Calculated properties

According to r2SCAN+rVV10, CaScSe2 [P4/nmm, #129] has a unit cell volume (Z = 2) of 181.4 Å³.